Simulation summary

## AgBiOS in P4/nmm
r²SCAN with spin–orbit coupling results
magnitude of the valence-band spin splitting: 0.00 meV
valence-band spin-splitting coefficient α: 0.00 eV Å
conduction-band spin splitting: 0.00 meV
coefficient α of the linear-in-k spin splitting in the conduction band: 0.00 eV Å